Compound	Space group	Method	Result
Lu2ZrO3F4	Cm	r2SCAN meta-GGA	cell volume (Z = 4) 460.4 Å³
TaNbO₅	Pmn2₁, orthorhombic	DFT (PBE)	volume of the unit cell (Z = 2) 199.1 Å³
Cd₅SeS₂Te₂	Cm, monoclinic	Stillinger-Weber (force field)	unit cell volume 576.3 Å³; number of formula units Z 2
Na3NO4	R3c	r2SCAN meta-GGA	cell volume (hexagonal axes) 534.7 Å³; number of atoms in the cell 48
TaNb₂MoS₈	Pmm2, orthorhombic	rev-vdW-DF2	unit-cell volume (Z = 1) 228.3 Å³; volume per atom 19.03 Å³
Sr₃Ga₂TiO₈	Pca2₁, orthorhombic	r2SCAN meta-GGA	unit cell volume 716.2 Å³; number of formula units Z 4
SrCa2WO6	R3	HSE06 hybrid DFT	volume of the conventional unit cell (hexagonal axes, Z = 3) 407.4 Å³
Ga₄B₂P₅Sb	P3m1, trigonal	DFT (PBEsol)	cell volume V 218.5 Å³; number of atoms in the cell 12
SrCuAu₄Al₂	R3̄m, rhombohedral	r2SCAN meta-GGA	volume of the unit cell (hexagonal axes) 465.4 Å³; number of formula units Z 3
Nb₂Pt	P4/nmm, tetragonal	optPBE-vdW	conventional cell volume 105.2 Å³; number of atoms in the cell 6
Cu₃FeS₄	I4̄2m, tetragonal	DFT (PBE)	cell volume V 284.5 Å³; number of formula units Z 2
NaLiWO₄	Cmcm, orthorhombic	DFT (PBE)	conventional cell volume (28 atoms) 397.9 Å³; volume per atom 14.21 Å³
BiInWSe₅	P2₁/c, monoclinic	r²SCAN+rVV10	unit cell volume (Z = 8) 1630 Å³
InGa3As4	P-43m	PET-OMat-S+D3(BJ) (machine-learned potential)	volume of the unit cell 194.7 Å³; number of formula units Z 1
Ba₂Ag₆AlGa₃	P6̄m2, hexagonal	DFT (PBEsol)	unit cell volume (12 atoms) 254.0 Å³
Ca₂AuN	R3̄m, rhombohedral	PBEsol+D3(BJ)	unit cell volume (hexagonal axes) 224.8 Å³; number of formula units Z 3; volume per atom 18.73 Å³